First-principles data

Crystal & Symmetry & Case & Method & Os Mössbauer isomer shift with respect to the ¹⁸⁹Ir source [mm/s] \\
\hline
La$_{10}$Os$_2$I$_{15}$ & P$\bar{1}$, no. 2 & 189Os Mössbauer spectrum & r2SCAN+rVV10 & -3.13 \\
omeiite (OsAs$_2$) & - & 189Os Mössbauer spectrum & DFT (r2SCAN) & 0.71 \\